Computed values

amorphous Sn–Se (7 at.% Sn and 93 at.% Se) by r²SCAN+rVV10 (remark: a learned potential made the glass) → dens. 4.355 g/cm³, elastic modulus 12.391 GPa, mean number of nearest neighbours 2.153, mean bond distance 2.418 Å, formation energy E_f 0.020 eV atom⁻¹
NbPt4S4Se6 (P3m1) by DFT-LDA → D(E) averaged from about 0.4 eV below to about 0.4 eV above E_F 0.256 states/eV per atom